According to r²SCAN-L, LuS₂ in P2₁/c has a unit-cell volume (12 atoms) of 228.8 Å³.
At the DFT-r2SCAN level, Zr₃Pd₂Zn₉ in Immm shows a unit-cell volume (28 atoms) of 444.9 Å³.
At the DFT-PBEsol level, ordered SrZnSi₀.₅Ge₀.₅ in P6̄m2 shows a unit-cell volume of 141.0 Å³ and a number of atoms in the cell of 6.
At the DFT-PBEsol level, Mg₂Si₂PSbAs₂ in C2 shows a unit-cell volume of 384.7 Å³ and a number of formula units Z of 2.
According to SevenNet-0 (machine-learned potential), ordered V₃Ge₀.₅Si₀.₅ in Pm3̄ has a unit-cell volume of 106.6 Å³ and a number of atoms in the cell of 8.
According to DFT-PBE, La₂O₂Te in I4/mmm has a unit-cell volume of 226.2 Å³ and a number of atoms in the cell of 10.
At the DFT-PBEsol level, Ag₄TeS₅ in I4/m shows a unit-cell volume of 369.8 Å³ and a number of formula units Z of 2.
According to r²SCAN+U, KLiMnAs₂O₆ in P2₁ has a unit-cell volume of 354.6 Å³, a number of atoms in the cell of 22 and a volume per atom of 16.12 Å³.
According to DFT-r2SCAN, PtPd₂NiSi₄ in Pm has a unit-cell volume (8 atoms) of 113.3 Å³ and a volume per atom of 14.17 Å³.
At the DFT-r2SCAN level, Ca2AgTaO6 in P21/m shows a unit-cell volume of 257.8 Å³ and a number of formula units Z of 2.
At the DFT-r2SCAN level, La₃Pt₂Zn₉ in Immm shows a unit-cell volume (28 atoms) of 532.3 Å³.
At the MACE-MPA-0 (machine-learned potential) level, ZrV₂Ti₃Ge₂Si in Amm2 shows a unit-cell volume (Z = 2) of 288.9 Å³.
At the B3LYP level, pyrite-type MnS₂ shows a unit-cell volume (Z = 4) of 238.8 Å³ and a volume per atom of 19.90 Å³.
At the optB86b-vdW level, SrGaP in P3m1 shows a unit-cell volume of 72.79 Å³, a number of formula units Z of 1 and a volume per atom of 24.26 Å³.
According to r²SCAN+U, K3MnV2O8 in C2/m has a unit-cell volume (28 atoms) of 411.6 Å³.
At the DFT-r2SCAN level, Nb₂Co₂In in P4/mbm shows a unit-cell volume of 151.7 Å³ and a number of formula units Z of 2.
According to vdW-DF2, Fe₂Pt in Cmmm has a unit-cell volume of 173.5 Å³ and a number of formula units Z of 4.
At the DFT-PBE level, SrNi12B6 in R-3m shows a unit-cell volume (hexagonal axes) of 593.4 Å³ and a number of atoms in the cell of 57.
At the PET-MAD-S 1.6 (machine-learned potential) level, MoTaNbAlC₃ in Pm shows a unit-cell volume (14 atoms) of 161.8 Å³.
According to HSE03+SOC, Au₂CuSn₄ in R3̄m has a unit-cell volume (hexagonal axes, 21 atoms) of 478.0 Å³.
At the SevenNet-l3i5+D3(BJ) (machine-learned potential) level, InGaSe2 in P63mc shows a unit-cell volume (8 atoms) of 215.8 Å³.
According to MACE-MPA-0 (machine-learned potential), AuAsSn₂O₆ in Pmm2 has a unit-cell volume of 137.1 Å³ and a number of formula units Z of 1.
According to DFT-r2SCAN, BaPd₂In in P6₃/mmc has a unit-cell volume (Z = 2) of 208.4 Å³ and a volume per atom of 26.05 Å³.
According to DFT-r2SCAN, NaCaMnH6 in F-43m has a unit-cell volume (Z = 4) of 362.2 Å³.
According to DFT-r2SCAN, MnFeN2 in I-42d has a unit-cell volume of 172.5 Å³ and a number of formula units Z of 4.
According to DFT (LDA), ZnVO₃ in Cmcm has a unit-cell volume of 269.6 Å³ and a number of atoms in the cell of 20.
At the MACE-MPA-0 (machine-learned potential) level, ordered In₀.₄Ga₀.₂Al₀.₄N in R3m shows a unit-cell volume (hexagonal axes, 30 atoms) of 383.3 Å³ and a volume per atom of 12.78 Å³.
According to DFT-r2SCAN, YScAg₂ in Fm3̄m has a unit-cell volume of 350.9 Å³ and a number of formula units Z of 4.
At the DFT-PBEsol level, VRu₃ in I4/mmm shows a unit-cell volume of 106.1 Å³ and a number of atoms in the cell of 8.
At the DFT-r2SCAN level, Ba₂MgPd₄Sb₃ in P4̄m2 shows a unit-cell volume of 240.2 Å³ and a number of formula units Z of 1.
According to r²SCAN-L, Hf₂Co in I4/mcm has a unit-cell volume of 213.8 Å³ and a number of formula units Z of 4.
According to DFT-PBEsol, Cu₃SbSe₄ in I4̄2m has a unit-cell volume of 353.4 Å³ and a number of formula units Z of 2.